Tl2Sn2Se3 in R-3m by DFT (PBE) → volume of the conventional unit cell (hexagonal axes, Z = 3) 651.6 Å³
Pb6S5Te in C2/m by DFT (PBEsol) → volume of the conventional unit cell 648.7 Å³, number of formula units Z 2
Ru2FeNb9 in C2/m, #12 by r2SCAN meta-GGA → unit cell volume (Z = 2) 395.2 Å³
zinc-blende beryllium selenide in F-43m, #216 by r2SCAN meta-GGA → volume of the conventional unit cell 137.6 Å³, number of atoms in the cell 8, volume per atom 17.19 Å³
CsKF2 in P4/mmm by DFT (PBEsol) → unit cell volume 92.99 Å³, number of formula units Z 1
Ta2LiRbO6 in P4/mmm, #123 by DFT (PBEsol) → conventional cell volume 126.1 Å³, number of formula units Z 1
MoNaO3F in P2_1/m, #11 by PET-MAD-S 1.6 (machine-learned potential) → volume of the conventional unit cell 161.0 Å³, number of atoms in the cell 12
AlGa3Ti4 in Pmm2, #25 by DFT (PBEsol) → volume of the conventional unit cell 125.6 Å³, number of formula units Z 1
IrPt2 in P-3m1 by BEEF-vdW → cell volume V 46.44 Å³, number of formula units Z 1
Ce2NI3 in C2/m, #12 by r2SCAN+rVV10 → volume of the conventional unit cell (Z = 4) 788.6 Å³
SnY2S in R-3m, #166 by WC → conventional cell volume (hexagonal axes, 12 atoms) 287.7 Å³
Ga2Ni3Sc in P-3m1, #164 by r2SCAN meta-GGA → cell volume V 80.76 Å³, number of formula units Z 1
Al3InO6 in R3, #146 by SevenNet-l3i5+D3(BJ) (machine-learned potential) → volume of the unit cell (hexagonal axes, 30 atoms) 286.5 Å³
Mn3InGaAs4 in R3m by r2SCAN+rVV10 → unit cell volume (hexagonal axes, 27 atoms) 537.3 Å³
platinum in R-3m, #166 by MS-PBEl → cell volume V (hexagonal axes, 9 atoms) 134.7 Å³
Al4BAs3Sb2 in Cm, #8 by HSE06 hybrid DFT → unit cell volume (20 atoms) 461.6 Å³